Task: estimate the r²SCAN result for Co1 Rh3 Zr4 (Pm).
Answer: cell volume (Z = 1) 141.2 Å³

Q: What does optB88-vdW give for rhombohedral lanthanum aluminate (R-3c)?
A: The cell volume (hexagonal axes, Z = 6) is 335.5 Å³.

Q: What does PBE give for Ca1 O4 Sc1 Y1 (I4mm)?
A: The cell volume is 190.8 Å³ and the number of formula units Z is 2.

Q: What does r²SCAN give for Cs2 Te3 (Cmc2_1)?
A: The cell volume is 941.2 Å³ and the number of atoms in the cell is 20.

Q: What does r²SCAN give for beta-divanadium nitride?
A: The cell volume is 92.97 Å³ and the number of formula units Z is 3.

Task: estimate the r²SCAN result for Ba2 Cl1 P7 (P2_1/m).
Answer: cell volume 518.0 Å³, number of atoms in the cell 20 and volume per atom 25.90 Å³

Task: estimate the PBEsol result for Lu1 Nb1 O8 Sc1 Ta1 (P2).
Answer: cell volume (12 atoms) 143.3 Å³ and volume per atom 11.94 Å³

Task: estimate the PBEsol result for Co1 Nb4 S8 (P6_3/mmc).
Answer: cell volume 427.0 Å³, number of atoms in the cell 26 and volume per atom 16.42 Å³

Q: What does HSE06 give for Ge1 O8 Sn3 (Immm)?
A: The cell volume is 271.8 Å³ and the number of formula units Z is 2.

Task: estimate the PBEsol result for Ba1 Bi1 I1 O2 (Cmcm).
Answer: cell volume 489.5 Å³ and number of formula units Z 4

Q: What does MACE-MPA-0 (machine-learned potential) give for N3 Ta2 V1 (P-6)?
A: The cell volume (Z = 1) is 62.90 Å³.

Task: estimate the PBEsol result for Cu2 Fe3 Ni3 (Cmmm).
Answer: cell volume (16 atoms) 175.5 Å³

Q: What does r²SCAN give for La4CoRu (P21/c)?
A: The cell volume (12 atoms) is 373.3 Å³.

Task: estimate the HSE06 result for K1 O3 Sn1 (P4mm).
Answer: cell volume (5 atoms) 83.89 Å³

Q: What does optB88-vdW give for P2 Si1 Sn1 (I-42d)?
A: The cell volume is 362.8 Å³ and the number of formula units Z is 4.

Q: What does rVV10 give for Au4 H4 S3 Se1 (Cm)?
A: The cell volume (24 atoms) is 462.6 Å³.